crystal	space group	system	method	result
Sr4BiO7	No. 4	-	DFT-r2SCAN	O a-axis RMS displacement at 298 K 0.098 Å; b-axis RMS displacement of O at 298 K 0.118 Å; 298 K rms displacement ⟨u_c²⟩^(1/2) of oxygen atoms 0.106 Å
BaSi4O9	P321	-	DFT-r2SCAN	electron–LO-phonon coupling constant αe 3.11; binding energy of the electron polaron 201 meV; polaron-renormalized electron effective mass 1.3 mₑ; Fröhlich electron-phonon coupling parameter for holes 6.56; average longitudinal optical (LO) phonon energy 61 meV
Hf3TiSn4O12	No. 148	-	DFT-r2SCAN	cell volume per atom 18 A^3/atom
Zn3Al	No. 139	-	DFT-HSE06	cell volume per atom 16 A^3/atom
Ca5Ti2N6	P-1	-	DFT-r2SCAN	stiffness matrix element C45 -2.6 GPa; stiffness matrix element C46 4.5 GPa; stiffness matrix element C56 -5.0 GPa
Ti2FeIr2CuAl2	P-4m2	-	r2SCAN with spin–orbit coupling	magnetocrystalline anisotropy constant 1.44 MJ/m³
Cr2Ni5Rh	No. 71	-	DFT-r2SCAN	rhodium electric field gradient (Vzz) 5.80 ×10²¹ V/m²; Rh-site field-gradient asymmetry parameter 0.06
Mn3VCl8	R-3m	-	r2SCAN+U+rVV10	average spin moment per Mn atom including induced moments 5 μB; average spin moment per V atom including induced moments 3 μB
La2Ti2O7	No. 12	n-type carriers	HSE06 with spin–orbit coupling	Seebeck coefficient at 600 K and a carrier concentration of 1e+18 cm⁻³ -766 μV K⁻¹; Seebeck coefficient at 600 K and a carrier concentration of 1e+19 cm⁻³ -568 μV K⁻¹; Seebeck coefficient at 600 K and a carrier concentration of 1e+20 cm⁻³ -370 μV K⁻¹; Seebeck coefficient at 600 K and a carrier concentration of 1e+21 cm⁻³ -177 μV K⁻¹
LaOI on GaTe	-	-	r2SCAN+rVV10	areal binding energy 10.4 meV/Å^2; vertical distance between the layers 3.91 Å; potential step due to the interface dipole -0.0523 eV
bcc V (110) covered by cubic BaNbO3 (100), coincidence cell 3	-	-	r2SCAN+rVV10	interface separation energy 3.08 J/m²; minimum distance across the interface d_min 2.01 Å; Φ(BaNbO3) − Φ(V) -2.54 eV
ScFeAl	No. 38	-	DFT-r2SCAN	net magnetic moment μ 0.6 μB per atom